Calculated properties

Pd5Pt (No. 187) by DFT-r2SCAN → E_hull 44 meV/atom, E_coh per atom 4.34 eV/atom, N(E_F) 1.43 per eV per atom, Sommerfeld parameter γ from the bare DOS at E_F 20.22 mJ/(mol K²), calculated density 13.34 g/cc, ΔH_f (incl. SOC) 0.023 eV/atom
Ca5Ga2Ge (I4/mcm) by DFT-r2SCAN → E_hull 44 meV/atom, E_coh per atom 3.01 eV/atom, N(E_F) 0.64 per eV per atom, Sommerfeld parameter γ from the bare DOS at E_F 12.00 mJ/(mol K²), calculated density 3.03 g/cc